r²SCAN+rVV10 predicts that Sr2Ca3Sb4 (P21/c) (at 600 K) has a 100 × F_cubic/F_harmonic at classical thermal displacements of 28, a % of heat-carrying phonon scattering from 4ph processes of 22 and a wave-like tunneling share of κL in percent of 34.